Task: estimate the r2SCAN result for intermetallic Cu<sub>4</sub>GaSn [P-6m2].
Answer: unit-cell volume (6 atoms) 84.96 Å³

Task: estimate the r2SCAN result for wurtzite beryllium oxide.
Answer: unit-cell volume 27.51 Å³ and number of formula units Z 2

Task: estimate the PET-OMAD-S (machine-learned potential) result for In<sub>4</sub>N<sub>3</sub>P [Cm].
Answer: unit-cell volume (16 atoms) 283.7 Å³

Task: estimate the PBEsol result for ZrSiC2 [P63mc].
Answer: unit-cell volume 105.4 Å³ and number of atoms in the cell 8

Q: What does MACE-MPA-0 (machine-learned potential) give for intermetallic Fe<sub>2</sub>Pt<sub>3</sub>Pd<sub>3</sub> [P4mm]?
A: The unit-cell volume is 119.2 Å³ and the number of atoms in the cell is 8.

Task: estimate the PET-OMAD-S (machine-learned potential) result for intermetallic La<sub>8</sub>Ga<sub>6</sub>AlTl [Fmm2].
Answer: unit-cell volume 1763 Å³ and number of formula units Z 4

Task: estimate the r2SCAN+rVV10 result for Mn2CrI6 [C2/m].
Answer: unit-cell volume 598.7 Å³, number of atoms in the cell 18 and volume per atom 33.26 Å³

Task: estimate the r2SCAN+U result for the nickel iron iridium oxide NiFeIrO<sub>6</sub> [P-31c].
Answer: unit-cell volume 186.7 Å³, number of formula units Z 2 and volume per atom 10.37 Å³